Calculated properties

* MnNb<sub>2</sub>Ta (Immm, no. 71): DFT (PBEsol) near-Fermi-level density of states (DOS, window half-width ≈ 0.2 eV) 0.627 states/eV per atom, Fermi velocity averaged over the Fermi surface 5.177 10⁵ m/s